{"compound": "rhombohedral CaMg2Zn9", "space_group": "R-3m", "method": "r²SCAN", "unscreened plasma energy of free electrons [eV]": 5.19, "least unscreened plasma energy over polarisations [eV]": 5.14, "lowest plasmon [eV]": 11.83, "plasmonic quality −ε1/ε2 at 633 nm": 0.28, "sunlight absorbed by an opaque piece [%]": 27, "daylight through a 10 nm film [%]": 11}
{"compound": "hexagonal Li2O2", "space_group": "P6_3/mmc", "method": "r²SCAN", "static permittivity": 8.7}
{"compound": "rhombohedral Tl3AsS3", "space_group": "R3m", "method": "r2SCAN+rVV10 and r2SCAN", "elastic constant (C11) [GPa]": 40.8, "elastic constant (C12) [GPa]": 17.0, "elastic constant (C13) [GPa]": 20.1, "elastic constant (C33) [GPa]": 36.9, "elastic constant (C44) [GPa]": 8.5, "elastic constant (C14) [GPa]": -0.4}
{"compound": "triclinic Al2Si2S3O3", "space_group": "P1", "method": "GGA-PBEsol", "lowest optical phonon at the zone centre (negative if imaginary) [cm⁻¹]": 175.7, "mean electronic relative permittivity": 5.493, "long-wavelength refractive index (mean over directions)": 2.344}
{"compound": "hexagonal HfCuGa", "space_group": "P-6m2", "method": "optB88-vdW", "density of states within about 0.2 eV of the Fermi level [states/eV per atom]": 0.332}
{"compound": "tetragonal YRh4B4", "space_group": "P4_2/n", "method": "r²SCAN", "plasma frequency [eV]": 2.32, "rms Fermi velocity [×10⁵ m/s]": 3.27, "resistivity times mean free path [×10⁻¹⁶ Ω m²]": 31.7, "lowest plasma frequency [eV]": 1.88, "highest plasma frequency [eV]": 3.00, "resistivity times mean free path along best axis [×10⁻¹⁶ Ω m²]": 20.1}
{"compound": "orthorhombic YMnGa4", "space_group": "Cmcm", "method": "r²SCAN", "largest spin moment within a sphere [μB]": 3.34}
{"compound": "orthorhombic Cs5GeSb2As", "space_group": "Pnma", "system": "temperature: 300", "method": "Boltzmann equation in r2SCAN", "mean lattice thermal conductivity at 300 K by the Boltzmann equation in r2SCAN [W/(m K)]": 0.27, "lattice thermal conductivity in its worst direction at 300 K by the Boltzmann equation in r2SCAN [W/(m K)]": 0.21, "ratio of the best direction's lattice thermal conductivity to the worst's at 300 K by the Boltzmann equation in r2SCAN": 1.65, "mean width of the phonons, as a share of their frequency, in r2SCAN at 300 K [%]": 5.1, "share of the lattice thermal conductivity that is tunnelling between modes in r2SCAN at 300 K [%]": 43}
{"compound": "monoclinic CeAg2Br8", "space_group": "C2/m", "method": "r2SCAN+rVV10", "hole mass (at 3° from the normal to the bc plane) [m_e]": 1.0, "hole mass (at 3° from c) [m_e]": 3.3, "hole mass (along b) [m_e]": 4.0}
{"compound": "monoclinic Cs2Rb3IO6", "space_group": "C2/m", "method": "r²SCAN", "volume [Å³ per atom]": 20.7}
{"compound": "a-Si0.72La0.28OxNy (N/(N+O) = 0.69)", "method": "r2SCAN+rVV10", "remark": "a learned potential made the glass", "density [g/cm³]": 4.20}
{"compound": "orthorhombic LaCoGa4", "space_group": "Pmma", "method": "r²SCAN", "plasma frequency [eV]": 2.22, "rms Fermi velocity [×10⁵ m/s]": 3.80, "resistivity times mean free path [×10⁻¹⁶ Ω m²]": 41.8, "lowest plasma frequency [eV]": 1.84, "highest plasma frequency [eV]": 2.61, "resistivity times mean free path along best axis [×10⁻¹⁶ Ω m²]": 29.2}
{"compound": "a-As25Ge40Se35", "method": "r2SCAN with HSE06's shift", "remark": "a learned potential made the glass", "refractive index at 1550 nm": 3.781}
{"compound": "wurtzite BeO", "system": "Cu(i) migration, 1+ charge state", "method": "r²SCAN", "remark": "this method missed its lab check", "migration barrier (within the (0 0 1) plane) [eV]": 0.41}
{"compound": "monoclinic Pb6Se5", "space_group": "C2/m", "method": "r2SCAN + SOC", "remark": "The undoped crystal's own electrons and holes change the coefficient by 10 μV/K or more up to 10²⁰ per cm³ at 300 K, up to 10²¹ at 600 K and up to 10²¹ at 900 K, and the second set's often at heavier doping and lower temperature too. Those values, of which some even have their sign reversed, hang on the overlap, and on giving electrons and holes the same relaxation time. r2SCAN can close a real gap. HSE06 gives these bands no gap", "undoped Seebeck coefficient (best conducting, 300 K) [μV/K]": 40, "undoped Seebeck coefficient (best conducting, 600 K) [μV/K]": 68, "undoped Seebeck coefficient (best conducting, 900 K) [μV/K]": 76, "undoped Seebeck coefficient (second, 300 K) [μV/K]": -42, "undoped Seebeck coefficient (second, 600 K) [μV/K]": -59, "undoped Seebeck coefficient (second, 900 K) [μV/K]": -61}
{"compound": "monoclinic BaAl2Cl8", "space_group": "P2/c", "method": "r2SCAN+rVV10", "elastic constant (C44) [GPa]": 8.7, "elastic constant (C55) [GPa]": 4.2, "elastic constant (C66) [GPa]": 3.4, "elastic constant (C15) [GPa]": -1.4, "elastic constant (C25) [GPa]": -2.9, "elastic constant (C35) [GPa]": -2.4}
{"compound": "NaAgCO3", "space_group": "C2/c", "method": "r²SCAN", "theoretical least direct gap [eV]": 2.42}
{"compound": "tetragonal Ti5WIr4", "space_group": "P4/mmm", "method": "r²SCAN", "wavelength (dip in reflectance) [nm]": 450, "reflectance (dip in reflectance) [%]": 49}
{"compound": "orthorhombic K2PdSb2", "space_group": "Cmcm", "method": "r2SCAN+rVV10", "distance to the next valence band [eV]": 0.00}
{"compound": "filled skutterudite PrRu4Sb12(211) surface", "system": "terminated by Sb over Sb and Sb", "method": "r²SCAN", "work function [eV]": 4.68}
{"compound": "tetragonal Ta2FeCoIr2Zn2", "space_group": "P-4m2", "method": "r²SCAN", "net moment [μB per atom]": 0.00}
{"compound": "L12 TiPd3", "space_group": "Pm-3m", "system": "(001) in-plane biaxial strain of -1%", "method": "HSE", "lowest optical phonon at the zone centre (negative if imaginary) [cm⁻¹]": 125.7}
{"compound": "orthorhombic SiS2", "space_group": "Ibam", "method": "HSE", "theoretical widest gap near the Fermi level [eV]": 3.883, "theoretical gap between filled and empty levels [eV]": 3.883}
{"compound": "rhombohedral ordered Ga0.5Al0.5Sb(01-15) surface", "space_group": "R3m", "method": "r2SCAN+rVV10", "remark": "may be polar", "surface energy [J/m²]": 0.90}